First-principles data

According to DFT-PBEsol, Ga₂AlP₂As (P3m1, trigonal) has a volume of the conventional unit cell (Z = 1) of 126.2 Å³. According to r2SCAN+D3, Pb2O3 (P21/c) has a volume of the conventional unit cell (Z = 4) of 308.0 Å³ and a volume per atom of 15.40 Å³.